## L21 InCu2Zr
r2SCAN results
unit-cell volume (16 atoms): 260.4 Å³
volume per atom: 16.28 Å³

## Pd9Ti5P7 (No. 38)
r2SCAN results
unit-cell volume: 609.0 Å³
number of formula units Z: 2

## PdRuTi2 (No. 123)
r2SCAN results
unit-cell volume (Z = 1): 60.04 Å³

## Ti4Ge3C (No. 6)
PET-OMAD-S (machine-learned potential) results
unit-cell volume (8 atoms): 132.0 Å³